First-principles data

O vacancy in Sr2GaSbO6 (I4/m) (site 4e at 0 0 0.25) was studied in HSE06 hybrid DFT (remark: further charges may be stable), where its transition level (0/2+) above E_v equals 2.40 eV and its transition level (0/2+) below E_c equals 0.84 eV.